DFT results

Within rVV10, rhombohedral Mg5C (R-3m) is found to have a wavenumber of the lowest-lying optical phonon at the Brillouin zone centre (negative if imaginary) of 69.61 cm^-1.

HfTa2Pt2S10 (C2/m) (-1.5% biaxial strain in the (100) plane) was studied in r2SCAN+D3(BJ), where its wavenumber of the lowest-lying optical phonon at the Brillouin zone centre (negative if imaginary) equals 48.45 cm^-1.

Within r²SCAN, trigonal AgAlS2 (P3m1) (ε_biax = +3% in the (0001) plane, all other strains zero) is found to have a wavenumber of the lowest-lying optical phonon at the Brillouin zone centre (negative if imaginary) of 18.59 cm^-1, an average ε_∞ of 6.684, an isotropically averaged refractive index n(λ → ∞) of 2.585 and a signed birefringence (n_ε − n_ω) of 0.158. Measurements on unstrained AgAlS2 (chalcopyrite, I-42d) find a refractive index of 2.3.

RhAsSe (Pca21) was studied in PET-MAD-S 1.6 (machine-learned potential), where its wavenumber of the lowest-lying optical phonon at the Brillouin zone centre (negative if imaginary) equals 119.0 cm^-1, its isotropic average of the lattice thermal conductivity tensor at 300 K equals 25.52 W m⁻¹ K⁻¹ and its mean phonon thermal conductivity κ_ph at 300 K, excluding phonon-isotope scattering equals 27.12 W m⁻¹ K⁻¹.